rhombohedral TaW2B6 (R-3m) by HSE06 => unit-cell volume (hexagonal axes, Z = 3) 238.7 Å³
YScAl2N4 (Pmm2) by LDA => volume of the conventional unit cell (Z = 1) 83.63 Å³
orthorhombic YPS (Pnma) by r2SCAN+rVV10 => volume of the unit cell 475.0 Å³, number of formula units Z 8, volume per atom 19.79 Å³
trigonal rubidium iron molybdate (P-3m1) by r2SCAN+U => unit cell volume 210.8 Å³, number of formula units Z 1
monoclinic Pb3HfTi2O9 (Pm) by MACE-MPA-0 (machine-learned potential) => unit cell volume (Z = 1) 215.7 Å³
rhombohedral PdPbF6 (R-3) by HSE12s (remark: doubtful: it relaxed to a cell whose proportions differ from the given one's by over 8%) => conventional cell volume (hexagonal axes, 24 atoms) 451.9 Å³, volume per atom 18.83 Å³
Ba2Co2O5 (P4/mmm) by r²SCAN => unit cell volume (9 atoms) 125.2 Å³, volume per atom 13.91 Å³
rhombohedral distrontium nitride (R-3m) by optB86b-vdW => cell volume (hexagonal axes) 258.8 Å³, number of formula units Z 3